With r2SCAN meta-GGA, we obtain for KCu3AuTe2 in No. 129 a calculated density of 7.18 g/cm³, a decomposition energy ΔEd (compound minus competing phases) of 23 meV atom⁻¹, a cohesive energy of the solid of 3.28 eV per atom and a DOS(EF) of 0.38 per eV per atom.
Calculations on Al8SbAs7 in F-43m with HSE06 hybrid DFT yield a calculated density of 3.78 g/cm³ and a decomposition energy ΔEd (compound minus competing phases) of 19 meV atom⁻¹.
With r2SCAN+rVV10, we obtain for La6IrTe5 in C2/m a calculated density of 6.93 g/cm³.
Calculations on Na7EuBe8GeO4(AsO4)7 in No. 5 with r2SCAN meta-GGA yield a calculated density of 3.61 g/cm³, a decomposition energy ΔEd (compound minus competing phases) of 20 meV atom⁻¹ and a cohesive energy of the solid of 4.91 eV per atom.
Calculations on amorphous Al35Mg29Ta24Si12 oxide with a learned potential yield a mass density (ρ) of 4.441 g/cm³, an atomic number density of 79.08 atoms/nm³ and an average coordination number of the cations of 4.802.
Calculations on Mn2NiGaC in No. 123 with r2SCAN meta-GGA yield a calculated density of 7.14 g/cm³.
With r2SCAN+rVV10, we obtain for a-Ge0.07Sb0.31Se0.12S0.5 (remark: a learned potential made the glass) a mass density (ρ) of 3.99 g/cm³.
Calculations on amorphous Ge6Se74Te20 with r2SCAN+rVV10 (remark: a learned potential made the glass) yield a mass density (ρ) of 4.63 g/cm³.